DFT results

Ba$_{3}$Bi$_{4}$Rh$_{2}$ (space group C2/m, monoclinic)
functional: r2SCAN+rVV10
nearest neighbours (Rh–Bi): 2.68 Å
nearest neighbours (Ba–Rh): 3.31 Å
nearest neighbours (Ba–Bi): 3.54 Å

AgBaO$_{8}$Se$_{2}$ (space group P-1, triclinic)
functional: r²SCAN
nearest neighbours (Se–O): 1.63 Å
nearest neighbours (Ag–O): 2.18 Å
nearest neighbours (Ba–O): 2.91 Å